First-principles data

monoclinic PSb in C2/m, No. 12, at a pressure of 0.5 GPa | PBEsol | cell volume per atom 25.8 Å3/atom
Ca8Pt2Zn in Cm | r2SCAN | calcium 3d density of states at the Fermi energy per eV per calcium atom 0.56 | platinum 5d density of states at the Fermi energy per eV per platinum atom 0.087 | zinc 3d density of states at the Fermi energy per eV per zinc atom 0.004
Na2LiBiMg2O6 in C2/m | r2SCAN | E(VB) − E(VB−1) 0.03 eV
trigonal As2Ge2Te5 in P-3m1, No. 164 | r2SCAN+rVV10 | Δa/a (%) per 1% ΔV/V 0.17 | percentage lattice strain Δc/c at 1% volume dilatation 0.66